Computed values

Q: What does r²SCAN give for tetragonal Fe6NiIr (space group P4/mmm)?
A: The theoretical electronic band gap is 0.0 eV.

Q: What does PBEsol + SOC give for cubic Pt7Sb (space group Fm-3m)?
A: The phonon energy ħω below which 50% of the resistivity ρ(77 K) arises is 8.5 meV.

Task: estimate the r²SCAN result for a statistically disordered mixed crystal of MnPt1−xRhx (x = 0.25) (space group P4/mmm).
Answer: V/N 14 Å^3/atom

Task: estimate the r2SCAN with HSE06 band edges result for N on O's site in breyite (CaSiO3) (space group P-1) (site 2i at 0.45 0.69 0.86).
Answer: PL FWHM (300 K, electron capture, initial charge 0) 0.83 eV